Calculated properties

Q: What does DFT (r2SCAN) give for La8InGa2 (C2/m)?
A: The color coordinate L* is 85, the a* (CIELAB colour) is -1, the yellowness (b*) is 0.00 and the C* is 1.